DFT results

DFT-PBEsol gives MnCo3Ga2 (P4/mmm) (remark: another spin order may be lower) a total spin moment of 4.33 μB/formula unit. DFT-r2SCAN predicts that Ca2MgNi9 (R-3m) has a total spin moment of 3.49 μB/formula unit.